AgZnCsSe2 in Cmme, #67; N12; conventional cell volume (Z = 4): 586.7 Å³
W2TaB6 in R-3m, #166; PET-OMAD-S (machine-learned potential); conventional cell volume (hexagonal axes): 237.9 Å³; number of atoms in the cell: 27
In6AgSb in P4/mmm, #123; PBEsol; conventional cell volume (8 atoms): 195.7 Å³
Zr2ScKO6 in P4/mmm, #123; PBEsol; conventional cell volume (Z = 1): 133.3 Å³
W3Ag2Ba2O12 in P1, #1; r²SCAN; conventional cell volume: 341.6 Å³; number of atoms in the cell: 19
PbAl2Co2Si in Imma, #74; GAM; conventional cell volume (Z = 4): 365.7 Å³
Ce2SrO4 in Cmcm, #63; r²SCAN; conventional cell volume: 466.8 Å³; number of atoms in the cell: 28; volume per atom: 16.67 Å³
rock salt chromium nitride in Fm-3m, #225; optB88-vdW; conventional cell volume (Z = 4): 70.00 Å³; volume per atom: 8.750 Å³
Ni5Co2La2B6 in C2/m, #12; PBE; conventional cell volume (Z = 2): 352.8 Å³
Pd7Mo in I4/mmm, #139; r²SCAN; conventional cell volume (16 atoms): 238.3 Å³
TiHf4SSe9 in Cm, #8; PET-OMAD-S+D3(BJ) (machine-learned potential); conventional cell volume: 649.3 Å³; number of formula units Z: 2; volume per atom: 21.64 Å³
Ir2Sn2SeS in Pc; r²SCAN; conventional cell volume: 235.6 Å³; number of atoms in the cell: 12; volume per atom: 19.64 Å³
CZTS (Cu2ZnSnS4) in I-4, #82; r²SCAN; conventional cell volume (Z = 2): 317.2 Å³
zinc blende mercury selenide; PET-MAD-S 1.6 (machine-learned potential); conventional cell volume (Z = 4): 238.4 Å³
V4NbZr3Ge4 in I4mm, #107; PBEsol; conventional cell volume: 385.1 Å³; number of atoms in the cell: 24
titanium(III) oxide (Ti2O3) in R-3m, #166; PBE; conventional cell volume (hexagonal axes, 15 atoms): 353.2 Å³
AuHf2 in I4/mmm, #139; r²SCANh; conventional cell volume (Z = 2): 121.8 Å³
CoGaAl in P42/mmc; r²SCAN; conventional cell volume: 87.19 Å³; number of atoms in the cell: 6
Cu2CaBaO4 in Amm2, #38; PBE; conventional cell volume: 244.7 Å³; number of formula units Z: 2
SrAs2O6 in P6_3/mcm, #193; r²SCAN; conventional cell volume (18 atoms): 224.1 Å³; volume per atom: 12.45 Å³
thallium(III) phosphate (TlPO4) in Cmcm, #63; r²SCAN+rVV10; conventional cell volume: 308.9 Å³; number of atoms in the cell: 24
Ni2Ge3 in P-3m1; r²SCAN (remark: doubtful: it relaxed to a cell whose proportions differ from the given one's by over 8%); conventional cell volume (Z = 1): 73.23 Å³; volume per atom: 14.65 Å³
cubic indium phosphide in F-43m, #216; PET-OMat-S (machine-learned potential); conventional cell volume: 211.7 Å³; number of formula units Z: 4
LiNiPO4 in Cmcm; r²SCAN+U; conventional cell volume (28 atoms): 267.4 Å³
Al17Zn12 in I-43m, #217; r²SCAN; conventional cell volume: 899.6 Å³; number of atoms in the cell: 58
Na2CsAs in R3m, #160; mBEEF; conventional cell volume (hexagonal axes): 443.7 Å³; number of atoms in the cell: 12; volume per atom: 36.98 Å³
AsGaO2S in P4mm; rVV10; conventional cell volume (Z = 1): 74.93 Å³
LuNaO2 in P6_3/mmc, #194; PBEsol; conventional cell volume (8 atoms): 105.2 Å³; volume per atom: 13.15 Å³
cesium telluride (Cs2Te) in Fm-3m, #225; r²SCAN; conventional cell volume: 721.6 Å³; number of formula units Z: 4
CuZr2H2 in I4/mmm, #139; HISS (remark: doubtful: it relaxed to a cell whose proportions differ from the given one's by over 8%); conventional cell volume (10 atoms): 124.4 Å³; volume per atom: 12.44 Å³
InTa3 in Pm-3n, #223; optB88-vdW; conventional cell volume (8 atoms): 150.4 Å³; volume per atom: 18.80 Å³
CuW3 in Pm-3m, #221; LDA; conventional cell volume (4 atoms): 57.13 Å³